Within PET-OMat-S (machine-learned potential), EuCoGe3 (space group I4mm) is found to have a unit cell volume of 186.3 Å³, a number of formula units Z of 2 and a volume per atom of 18.63 Å³.